Calculated properties

With DFT-r2SCAN, we obtain for molybdic oxide (MoO₃) (P6₃) a stiffness matrix element C11 of 146 GPa, a stiffness matrix element C12 of 39.7 GPa, a stiffness matrix element C13 of 34.9 GPa, a stiffness matrix element C33 of 198 GPa and a stiffness matrix element C44 of 43.7 GPa.